* C8H7BF3K (Pca2_1, orthorhombic): r2SCAN+rVV10 B/G 1.91, longitudinal sound velocity 3.41 km/s, S-wave velocity VS 1.89 km/s, vm 2.10 km/s, Debye temp. 279 K, minimum lattice thermal conductivity κ_min 0.79 W/m·K